| formula | space group | theory | conventional cell volume (60 atoms) [Å³] |
|---|---|---|---|
| RbBiO<sub>3</sub> | Pn-3 | r2SCAN meta-GGA | 1057 |